Calculated properties

compound & symmetry & theory & result \\
\hline
cobalt monoaluminide (CoAl) & #198 & GGA-PBE & atomic volume 12.1 Å3/atom \\
TiIn2 & #139 & r²SCAN & crystal density 7.281 g/cm^3; average nearest-neighbor distance ⟨dNN⟩ 2.953 Å; lattice parameter a 3.107 Å; length of lattice vector c 13.11 Å; ⟨d⟩ from the In site to its 12 NNs 3.157 Å \\